First-principles data

Calculations on ordered CsMg₀.₅Hg₀.₅F₃ (space group R3̄m, no. 166) with HSEsol yield a cell volume (hexagonal axes, 60 atoms) of 1042 Å³.
With MACE-MPA-0 (machine-learned potential), we obtain for AgPdSr₂ (space group P4/mmm, no. 123) a conventional cell volume (Z = 1) of 113.2 Å³.
With r²SCAN, we obtain for ZrAsS (space group Immm) a unit-cell volume (Z = 4) of 232.3 Å³.
With r²SCAN, we obtain for CSi3 (space group Cm) a volume of the conventional unit cell of 241.4 Å³ and a number of atoms in the cell of 16.
With revPBE, we obtain for ordered Sn₀.₂₅Ge₀.₂₅Si₀.₅O₂ (space group C2, no. 5) a cell volume of 408.4 Å³ and a number of atoms in the cell of 24.
Calculations on BiRu₂LaO₆ (space group R32, no. 155) with WC yield a unit-cell volume (hexagonal axes, Z = 3) of 362.4 Å³.
Calculations on FePtPd6Ni8 (space group Cmmm) with SevenNet-l3i5 (machine-learned potential) yield a cell volume of 418.3 Å³, a number of atoms in the cell of 32 and a volume per atom of 13.07 Å³.
With TPSS, we obtain for SrSO₃ (space group P2₁/m, no. 11) a conventional cell volume of 144.6 Å³ and a number of atoms in the cell of 10.
Calculations on MoBaS₃ (space group C2/m, no. 12) with r²SCAN yield a unit cell volume of 4074 Å³ and a number of atoms in the cell of 160.
Calculations on C₂₂H₁₅I₂O₆P (space group P1, no. 1) with r²SCAN+D3(BJ) yield a cell volume of 540.6 Å³, a number of formula units Z of 1 and a volume per atom of 11.75 Å³.
Calculations on ZnRbKSe₂ (space group Ima2, no. 46) with r²SCAN0+SOC yield a conventional cell volume (20 atoms) of 615.8 Å³ and a volume per atom of 30.79 Å³.
Calculations on Bi₂NiLa (space group P4/nmm, no. 129) with SevenNet-l3i5 (machine-learned potential) yield a unit cell volume (Z = 2) of 212.3 Å³.
Calculations on SnAlRe (space group I4mm, no. 107) with SCAN yield a conventional cell volume (Z = 2) of 96.73 Å³ and a volume per atom of 16.12 Å³.
Calculations on CdHf₂N (space group Cmcm, no. 63) with optB88-vdW yield a cell volume of 265.9 Å³, a number of formula units Z of 4 and a volume per atom of 16.62 Å³.
With PET-OMat-S (machine-learned potential), we obtain for Sr₄SSe₃ (space group Cmmm, no. 65) a cell volume V of 486.7 Å³ and a number of formula units Z of 2.
With r²SCAN, we obtain for PaLi₇Se₆ (space group R3, no. 146) a volume of the conventional unit cell (hexagonal axes) of 905.9 Å³ and a number of formula units Z of 3.
Calculations on MgGa2Se4 (space group Cmcm) with PBEsol yield a unit cell volume (Z = 4) of 571.6 Å³ and a volume per atom of 20.41 Å³.
Calculations on Zr₃CsN₄ (space group R3̄m, no. 166) with r²SCAN yield a unit-cell volume (hexagonal axes) of 353.3 Å³, a number of atoms in the cell of 24 and a volume per atom of 14.72 Å³.
With PBE, we obtain for C54 TiSi2 (space group Fddd) a conventional cell volume (Z = 8) of 340.0 Å³.
Calculations on B₄SbAs₃ (space group P4̄3m, no. 215) with SCAN+rVV10 yield a unit-cell volume of 117.5 Å³ and a number of atoms in the cell of 8.
With r²SCAN+D3(BJ), we obtain for InAuSb2 (space group P3m1) a cell volume V (Z = 1) of 124.5 Å³ and a volume per atom of 31.12 Å³.
Calculations on Na3As-type Na₃P with RPBE yield a unit cell volume (Z = 2) of 197.9 Å³.
Calculations on GeBiSbS₄ (space group R3m, no. 160) with rVV10 yield a unit cell volume (hexagonal axes, 21 atoms) of 521.9 Å³.
With PET-OMat-S (machine-learned potential), we obtain for Pd5CuBi (space group P4/mmm) a conventional cell volume of 121.0 Å³ and a number of atoms in the cell of 7.
With r²SCAN+rVV10, we obtain for HoPmRb₂S₄ (space group P2/m, no. 10) a volume of the unit cell (8 atoms) of 220.7 Å³ and a volume per atom of 27.59 Å³.
Calculations on ZnRu₄P₂ (space group Pnma, no. 62) with r²SCAN yield a cell volume (28 atoms) of 373.0 Å³.
Calculations on TiWO5 (space group I4mm) with r²SCAN yield a volume of the conventional unit cell (14 atoms) of 242.1 Å³ and a volume per atom of 17.29 Å³.
With r²SCAN, we obtain for InCoLi₂ (space group I4̄m2, no. 119) a cell volume (8 atoms) of 124.6 Å³.
Calculations on ordered NiGe₀.₂₅Si₀.₇₅ (space group Pm, no. 6) with r²SCAN yield a volume of the conventional unit cell of 98.00 Å³ and a number of atoms in the cell of 8.
Calculations on CuPt₇ (space group Fm3̄m, no. 225) with EAM (force field) yield a volume of the unit cell of 463.3 Å³, a number of atoms in the cell of 32 and a volume per atom of 14.48 Å³.
Calculations on Zn₄BeSe₃Te₂ (space group Imm2, no. 44) with SevenNet-l3i5 (machine-learned potential) yield a unit cell volume (20 atoms) of 492.7 Å³.
Calculations on NaAgGa2S4 (space group I-4) with LDA yield a unit cell volume (Z = 2) of 338.0 Å³.